DFT results

r2SCAN meta-GGA gives Mg3CdSe4 [P-43m, cubic] a magnetic moment of 0.00 μB/formula unit.
r2SCAN+rVV10 predicts that In5As4P [R3m, rhombohedral] has a magnetic moment of 0.00 μB/formula unit.